Simulation summary

With r²SCAN+rVV10, averaged at 300 K, we obtain for Ge3(BO3)2 (space group R-3c) a direction-averaged hole mass of 3.09 m0.
Calculations on a nanosheet of monoclinic PdTa2S6 (space group #12) (2L) with PBE+D3(BJ) yield a cleavage energy Ecl of 0.5 J/m^2.
Calculations on tetragonal SnBeAu2 (space group #123) with r²SCAN yield a magnetic moment per atom of 0.0 Bohr magnetons per atom.
Calculations on cubic SnGaV6 (space group #200) with GGA-PBE yield a maximum on-site magnetic moment of 0.23 Bohr magnetons, a saturation magnetisation μ_0M_s of 0.19 T, a magnitude of the spin polarization at the Fermi level of 34 % and an energetic preference for ferromagnetism over the lowest-lying alternative ordering of 5 meV per magnetic atom.
Calculations on wurtzite boron phosphide (uniaxial [0001] strain of +1%) with GGA-PBEsol yield a ⟨ε⊥⟩ of -0.057 %.
With GGA-PBE, we obtain for monoclinic LuCsS2O8 (space group #12) an εs of 7.
With r²SCAN, we obtain for cubic HgAgMn2 (space group #225) a formation energy per atom of 0.0 eV/atom.
Calculations on tetragonal In2NP (space group #115) with GGA-PBEsol yield a c44 of 43.93 GPa, a Poisson's ratio (Voigt–Reuss–Hill average) of 0.328, an empirical-model Hv of 5.360 GPa, a polycrystalline longitudinal elastic wave velocity vl of 4.933 km/s, a speed of sound (shear waves, polycrystal) of 2.497 km/s and a θD from the mean sound velocity of 306.9 K.